First-principles data

| compound | symmetry | method | remark | net moment m per formula unit [μ_B] |
|---|---|---|---|---|
| TlIO4 | I41/a, tetragonal | r²SCAN+rVV10 | - | 0.00 |
| Mn3Si | P63/mmc, hexagonal | HSE06 | not the ground state | 9.52 |